{"compound": "CdAl₂O₄", "space_group": "#11", "system": "under biaxial strain of +2% in the (001) plane", "method": "DFT-r2SCAN", "first-shell Cd bond distance (max.) [angstrom]": 2.711}
{"compound": "ZrTa₂B₆", "space_group": "#191", "method": "DFT-r2SCAN", "Ta quadrupolar coupling constant C_Q (absolute value) [MHz]": 896, "maximum tantalum nuclear quadrupole resonance (NQR) frequency [MHz]": 192, "B-site V_zz [×10²¹ V/m²]": -0.19, "EFG asymmetry (B)": 0.58, "B quadrupolar coupling constant C_Q (absolute value) [MHz]": 0.184, "maximum boron nuclear quadrupole resonance (NQR) frequency [MHz]": 0.097}